DFT results

Q: What does PET-OMat-S (machine-learned potential) give for TiCo (space group Pnma)?
A: The unit cell volume is 106.3 Å³ and the number of formula units Z is 4.

Q: What does r²SCAN+rVV10 give for RbGa<sub>7</sub> (space group R-3m)?
A: The unit cell volume (hexagonal axes) is 1061 Å³ and the number of atoms in the cell is 48.

Q: What does r2SCAN give for ZnAlAsO (space group Pca21)?
A: The unit cell volume (16 atoms) is 262.8 Å³.

Q: What does r2SCAN give for Ba3IrO6 (space group P21/c)?
A: The unit cell volume is 336.6 Å³ and the number of atoms in the cell is 20.

Q: What does r²SCAN+rVV10 give for K<sub>3</sub>BSe<sub>3</sub> (space group P2<sub>1</sub>/m)?
A: The unit cell volume (14 atoms) is 406.4 Å³ and the volume per atom is 29.03 Å³.

Q: What does r²SCAN+rVV10 give for Rb<sub>2</sub>SrHgSb<sub>2</sub> (space group Pmc2<sub>1</sub>)?
A: The unit cell volume (12 atoms) is 416.4 Å³ and the volume per atom is 34.70 Å³.

Task: estimate the rVV10 result for W<sub>4</sub>Se<sub>3</sub>S<sub>3</sub>Te<sub>2</sub> (space group P1) (remark: doubtful: it relaxed to a cell whose proportions differ from the given one's by over 8%).
Answer: unit cell volume 259.8 Å³ and number of formula units Z 1

Task: estimate the r2SCAN result for Cr6GaGe (space group Pm-3).
Answer: unit cell volume (Z = 1) 104.8 Å³ and volume per atom 13.10 Å³

Task: estimate the SevenNet-l3i5 (machine-learned potential) result for L12 Pt<sub>3</sub>Ge (space group Pm-3m).
Answer: unit cell volume 62.49 Å³ and number of atoms in the cell 4

Task: estimate the MACE-MPA-0 (machine-learned potential) result for Sc<sub>2</sub>AgZn (space group Pmma).
Answer: unit cell volume 156.9 Å³ and number of atoms in the cell 8

Task: estimate the PET-MAD-S 1.6 (machine-learned potential) result for Hg<sub>2</sub>Zn<sub>3</sub>STe<sub>4</sub> (space group R3m).
Answer: unit cell volume (hexagonal axes) 878.7 Å³ and number of formula units Z 3

Q: What does r²SCAN+rVV10 give for LiPdCl<sub>4</sub> (space group P2<sub>1</sub>/c)?
A: The unit cell volume (12 atoms) is 250.3 Å³.

Task: estimate the r2SCAN result for rock-salt ScP (space group Fm-3m).
Answer: unit cell volume (Z = 4) 150.4 Å³

Task: estimate the r2SCAN result for ThCoC (space group P4<sub>2</sub>/mmc).
Answer: unit cell volume (6 atoms) 99.60 Å³

Q: What does MACE-MPA-0 (machine-learned potential) give for ZrMo<sub>7</sub>Si<sub>8</sub> (space group Pmmm) (remark: doubtful: it relaxed to a cell whose proportions differ from the given one's by over 8%)?
A: The unit cell volume is 233.5 Å³, the number of atoms in the cell is 16 and the volume per atom is 14.59 Å³.

Q: What does r2SCAN give for Hf<sub>5</sub>BN<sub>4</sub> (space group I4/m)?
A: The unit cell volume (20 atoms) is 240.8 Å³.

Task: estimate the PBEsol result for K2LiBP2 (space group C2/m).
Answer: unit cell volume 571.8 Å³, number of atoms in the cell 24 and volume per atom 23.83 Å³

Q: What does PBEsol give for CaCoN (space group P4<sub>2</sub>/mmc)?
A: The unit cell volume (Z = 2) is 85.74 Å³ and the volume per atom is 14.29 Å³.

Q: What does PET-MAD-S 1.6+D3(BJ) (machine-learned potential) give for vacancy-ordered double perovskite Cs2PdI6?
A: The unit cell volume (Z = 4) is 1425 Å³.

Task: estimate the r2SCAN result for MgB2C2 (space group Pbcm).
Answer: unit cell volume (Z = 4) 189.0 Å³

Task: estimate the r2SCAN result for DyPt4In (space group F-43m, No. 216).
Answer: unit cell volume (24 atoms) 435.4 Å³ and volume per atom 18.14 Å³

Task: estimate the PBEsol result for Pb5SSe3Te (space group R3m).
Answer: unit cell volume (hexagonal axes, 30 atoms) 862.6 Å³

Q: What does optB88-vdW give for Sc<sub>6</sub>TaNbO<sub>2</sub> (space group Fm-3m)?
A: The unit cell volume is 687.7 Å³, the number of atoms in the cell is 40 and the volume per atom is 17.19 Å³.

Q: What does r²SCAN+D4 give for (PCl<sub>4</sub>)(TeCl<sub>5</sub>) (space group P4/n)?
A: The unit cell volume is 640.9 Å³, the number of formula units Z is 2 and the volume per atom is 29.13 Å³.

Q: What does PBEsol give for ZrTaSi (space group I4/mmm)?
A: The unit cell volume (Z = 4) is 212.8 Å³.

Task: estimate the r2SCAN result for BaCd2P2 (space group P-3m1).
Answer: unit cell volume 128.9 Å³ and number of formula units Z 1

Task: estimate the HSE12s result for ScCuIn (space group F-43m).
Answer: unit cell volume (Z = 4) 249.2 Å³ and volume per atom 20.76 Å³

Q: What does MS-PBEl give for ZrMoCo4 (space group F-43m)?
A: The unit cell volume (Z = 4) is 300.2 Å³.

Task: estimate the PET-MAD-S 1.6 (machine-learned potential) result for Sn<sub>3</sub>Pb<sub>5</sub> (space group P-43m).
Answer: unit cell volume (Z = 1) 312.3 Å³

Q: What does PBEsol give for TiAg<sub>2</sub> (space group P6/mmm)?
A: The unit cell volume (3 atoms) is 49.41 Å³.

Task: estimate the SevenNet-l3i5 (machine-learned potential) result for CaPdSe2O6 (space group C2/c, No. 15).
Answer: unit cell volume 602.7 Å³ and number of formula units Z 4

Task: estimate the HSE06+D3 result for AsTeCl (space group P63mc).
Answer: unit cell volume (6 atoms) 152.0 Å³